First-principles data

Q: What does r2SCAN give for Ca₄Zr₃NbV₈O₃₂ (I-42m, #121)?
A: The volume of the unit cell (96 atoms) is 1198 Å³.

Q: What does HSE06 give for CsRbHgTe (F-43m, #216)?
A: The volume of the unit cell (16 atoms) is 706.3 Å³.

Task: estimate the optB88-vdW result for CuAu-I-type Ga₂AsSb.
Answer: volume of the unit cell 109.3 Å³, number of formula units Z 1 and volume per atom 27.34 Å³

Task: estimate the r²SCAN+rVV10 result for SnF₄ (I4/mmm, #139).
Answer: volume of the unit cell 126.6 Å³, number of formula units Z 2 and volume per atom 12.66 Å³

Q: What does MACE-MPA-0 (machine-learned potential) give for SnSiO4 (Cc) (remark: doubtful: it relaxed to a cell whose proportions differ from the given one's by over 8%)?
A: The volume of the unit cell (24 atoms) is 444.6 Å³ and the volume per atom is 18.52 Å³.

Task: estimate the PBEsol result for ordered Mg₀.₈Zn₀.₂S (R3m, #160).
Answer: volume of the unit cell (hexagonal axes) 655.8 Å³, number of atoms in the cell 30 and volume per atom 21.86 Å³

Task: estimate the BEEF-vdW result for IrPb (Cmcm, #63).
Answer: volume of the unit cell (8 atoms) 177.2 Å³

Task: estimate the PBE result for AlSc₂N₃ (C2/m, #12).
Answer: volume of the unit cell (Z = 2) 125.8 Å³ and volume per atom 10.48 Å³

Q: What does MACE-MPA-0 (machine-learned potential) give for GeSiO₄ (Cmmm, #65)?
A: The volume of the unit cell is 106.4 Å³ and the number of formula units Z is 2.

Task: estimate the BEEF-vdW result for La₂PtAl (Amm2, #38).
Answer: volume of the unit cell 219.1 Å³ and number of atoms in the cell 8

Q: What does MEAM (force field) give for Zr (Fm-3m, #225)?
A: The volume of the unit cell (4 atoms) is 93.13 Å³.

Q: What does r²SCAN+rVV10 give for TaVMn₄Ga₂ (I4/mmm, #139) (remark: doubtful)?
A: The volume of the unit cell (Z = 2) is 223.4 Å³.

Q: What does rigid-ion Morse (force field) give for GdScO₃ (P2₁/m, #11)?
A: The volume of the unit cell is 142.9 Å³ and the number of formula units Z is 2.

Q: What does PET-OMat-S+D3(BJ) (machine-learned potential) give for cotunnite-type CaH₂ (Pnma, #62)?
A: The volume of the unit cell (12 atoms) is 136.1 Å³ and the volume per atom is 11.34 Å³.

Task: estimate the r2SCAN result for Rb₂Li₂SeTe (P4mm, #99).
Answer: volume of the unit cell 177.5 Å³ and number of formula units Z 1

Q: What does PBE+U give for Ba₄MnCoO₆ (Cc, #9)?
A: The volume of the unit cell is 868.3 Å³, the number of atoms in the cell is 48 and the volume per atom is 18.09 Å³.